Calculations on NiY2Ge (P2_1/m) with r2SCAN yield an energy above hull of 35 meV/atom, a cohesive energy of 4.92 eV/atom, a states at Fermi level of 0.26 per eV per atom, an unenhanced Sommerfeld coefficient of 2.44 mJ/(mol K²) and a density of 5.90 g/cm³. Calculations on K2Hf2O5 (Pnna) with r2SCAN yield a vibrational entropy (50 K) of 21.6 J/(mol K), a vibrational entropy (100 K) of 67.5 J/(mol K), a vibrational entropy (200 K) of 153.9 J/(mol K), a vibrational entropy (298 K) of 221.4 J/(mol K), a vibrational entropy (600 K) of 361.8 J/(mol K) and a vibrational entropy (1000 K) of 472.5 J/(mol K). Calculations on GaMnBaF7 (C2/c) with r²SCAN+U yield an isochoric heat capacity (50 K) of 50 J/(mol K), an isochoric heat capacity (100 K) of 112 J/(mol K), an isochoric heat capacity (200 K) of 185 J/(mol K), an isochoric heat capacity (298 K) of 215 J/(mol K), an isochoric heat capacity (600 K) of 240 J/(mol K) and an isochoric heat capacity (1000 K) of 246 J/(mol K). Calculations on Co2ZrHf2 (P4/mbm) with r2SCAN yield an energy above hull of 181 meV/atom, a cohesive energy of 5.72 eV/atom, a states at Fermi level of 1.09 per eV per atom, an unenhanced Sommerfeld coefficient of 12.85 mJ/(mol K²), a density of 10.88 g/cm³ and a formation energy with spin-orbit coupling of -0.158 eV/atom. Calculations on La3Tl2Sn5 (Cmmm) with r2SCAN yield an energy above hull of 14 meV/atom, a cohesive energy of 3.85 eV/atom, a states at Fermi level of 0.56 per eV per atom, an unenhanced Sommerfeld coefficient of 13.3 mJ/(mol K²), a density of 8.08 g/cm³ and a formation energy with spin-orbit coupling of -0.638 eV/atom. Calculations on Au2Ag (P-3m1) with r2SCAN yield an energy above hull of 32 meV/atom, a cohesive energy of 3.27 eV/atom, a states at Fermi level of 0.27 per eV per atom, an unenhanced Sommerfeld coefficient of 1.89 mJ/(mol K²), a density of 15.81 g/cm³ and a formation energy with spin-orbit coupling of -0.032 eV/atom. Calculations on AgScCr2O8·2H2O (P-1) with r2SCAN yield a vibrational entropy (50 K) of 40 J/(mol K), a vibrational entropy (100 K) of 112 J/(mol K), a vibrational entropy (200 K) of 243 J/(mol K), a vibrational entropy (298 K) of 349 J/(mol K), a vibrational entropy (600 K) of 581 J/(mol K) and a vibrational entropy (1000 K) of 778 J/(mol K). With r²SCAN+rVV10, we obtain for Ge0.16Se0.57S0.27 glass (remark: a learned potential made the glass) a vibrational entropy at 300 K of 4.67 k_B per atom and a zero-point energy of 31.9 meV/atom.